Formula; Symmetry; Method; Result
Ag6Au3In; P21/m; DFT (r2SCAN); "unit cell volume 356.2 Å³; number of atoms in the cell 20; volume per atom 17.81 Å³"
tetragonal CoMnSrP₂; No. 119; DFT (r2SCAN); unit cell volume (Z = 2) 165.3 Å³
orthorhombic ordered Mg₀.₂Hg₀.₄Zn₀.₄Te; No. 44; DFT-PBEsol; unit cell volume (20 atoms) 631.0 Å³
monoclinic Sn₂ZrS₂Se₄; No. 8; r2SCAN+D3(BJ); unit cell volume (Z = 2) 454.8 Å³
HfZrWC; P-6m2; DFT (r2SCAN); unit cell volume (8 atoms) 130.9 Å³
triclinic Sn₄Pd₄SrBa; No. 2; hybrid DFT (HSE06); "unit cell volume 246.4 Å³; number of formula units Z 1; volume per atom 24.64 Å³"
RuPd8; I4/mmm; hybrid DFT (HSE06); unit cell volume (18 atoms) 269.7 Å³
cubic Ga₆FeLa₂; No. 225; DFT (r2SCAN); unit cell volume (36 atoms) 721.4 Å³
monoclinic Cr₄Zr₂Ge₃C₃; No. 15; DFT (r2SCAN); "unit cell volume 619.2 Å³; number of atoms in the cell 48"
TaSeS; R3m; DFT (r2SCAN); unit cell volume (hexagonal axes, Z = 6) 389.7 Å³
TiSnS2Se2; Pm; PBE+D3(BJ); "unit cell volume 134.0 Å³; number of formula units Z 1; volume per atom 22.34 Å³"
melilite-type CuBa₂Ge₂O₇; -; PET-OMat-S (machine-learned potential); "unit cell volume 408.8 Å³; number of formula units Z 2; volume per atom 17.03 Å³"